Calculated properties

triclinic CoTi₃Sn₂(PO₄)₆ (P1) / HSE / electronic permittivity: 3.45 / refractive index: 1.86 / birefringence: 0.032 / reflectance below the gap: 0.090 / electronic polarisability: 50.4 Å³ per formula unit